Q: What does PBEsol give for ordered HgS0.4Te0.6 (space group Imm2, No. 44) (remark: doubtful: two programs disagree under PBEsol)?
A: The volume of the unit cell is 609.8 Å³ and the number of atoms in the cell is 20.

Task: estimate the r²SCAN result for BiAuO2 (space group P21/m, No. 11).
Answer: unit cell volume (Z = 2) 140.2 Å³

Task: estimate the BLYP result for Ca3SbBrCl2 (space group P4/mmm, No. 123).
Answer: volume of the conventional unit cell (Z = 1) 229.8 Å³ and volume per atom 32.83 Å³

Q: What does r²SCAN give for LaRh2O6 (space group P-31m, No. 162)?
A: The unit cell volume is 120.0 Å³ and the number of atoms in the cell is 9.

Q: What does PBEsol give for B4NPSb2 (space group R3m)?
A: The conventional cell volume (hexagonal axes, Z = 3) is 322.6 Å³.

Task: estimate the MACE-MPA-0 (machine-learned potential) result for ZrCoNi6 (space group P4/mmm, No. 123).
Answer: unit cell volume (Z = 1) 97.24 Å³

Task: estimate the PET-OMat-S (machine-learned potential) result for Si6C3SnGe2 (space group Cm).
Answer: volume of the conventional unit cell (Z = 2) 401.9 Å³

Q: What does r²SCAN give for Y2ScGaN4 (space group Cm, No. 8)?
A: The unit-cell volume is 204.9 Å³, the number of formula units Z is 2 and the volume per atom is 12.81 Å³.

Q: What does r²SCAN give for Ce2N (space group R-3m, No. 166)?
A: The unit cell volume (hexagonal axes) is 212.0 Å³, the number of formula units Z is 3 and the volume per atom is 23.55 Å³.

Task: estimate the r²SCAN result for NaAg3O4 (space group P21/c).
Answer: volume of the unit cell (16 atoms) 211.7 Å³ and volume per atom 13.23 Å³

Q: What does HSE06 give for gamma TiAl?
A: The volume of the conventional unit cell (Z = 1) is 32.58 Å³.

Task: estimate the r²SCAN result for Cu3Se2S (space group Cmcm, No. 63).
Answer: unit cell volume (24 atoms) 442.8 Å³